ScMoF6 (Fm-3m) by r²SCAN+U => electric field gradient Vzz at Sc 0.00 ×10²¹ V/m², electric field gradient Vzz at Mo 0.009 ×10²¹ V/m², Mo quadrupolar asymmetry parameter ηQ 0.00, Mo NQCC (absolute value) 0.0050 MHz, highest Mo NQR frequency 0.0015 MHz, electric field gradient Vzz at F 9.82 ×10²¹ V/m²
2H-MoSeS by r²SCAN+rVV10 => Mo–S nearest-neighbor distance 2.41 angstrom, Mo–Se nearest-neighbor distance 2.52 angstrom
Co5Fe (P-62m) by HISS (remark: doubtful: the cell isn't fully relaxed) => net magnetization 2.24 μ_B/atom
SnAg2CaS4 (I-42m), valence-band holes by r²SCAN + SOC => thermoelectric power at 600 K and a carrier density of 1e+18 cm⁻³ 737 uV/K, thermoelectric power at 600 K and a carrier density of 1e+19 cm⁻³ 539 uV/K, thermoelectric power at 600 K and a carrier density of 1e+20 cm⁻³ 345 uV/K, thermoelectric power at 600 K and a carrier density of 1e+21 cm⁻³ 175 uV/K
W2NaRb3O8 (P-3m1) by r²SCAN => static dielectric constant κ 8.5
AlAg2BO4 (I-4) by r²SCAN shifted to the HSE06 gap => computed onset energy in excess of the band gap Eg 0.58 eV, photon energy at which the direct absorption coefficient reaches 10 μm⁻¹ 4.96 eV, absorption coefficient at 589 nm from direct transitions 0.00 per μm, ideal solar cell efficiency for a 0.5 μm thick absorber with direct absorption only 3.6 %
Pd2PtFe3 (Cmmm) by GGA-PBEsol => lowest optical-branch frequency at the BZ center (negative for an imaginary mode) 105.3 cm⁻¹
CuCo2Y4 (Cm) by r²SCAN => net magnetization 0.10 μ_B/atom
ScAl4N5 (I-4m2) by GGA-PBEsol => volume 11.2 Å³ per atom
NaAgCO3 (C2/c) by r²SCAN => electron effective mass m* 1.80 m_0
Al2ZnAs2Te (Cmc21) by r²SCAN => modulus of rigidity (G) 36 GPa, Young's modulus of elasticity 90 GPa
Al3.778In0.222C3 (R-3m), randomly substituted solid solution by HSE => computed band gap Eg 2.10 eV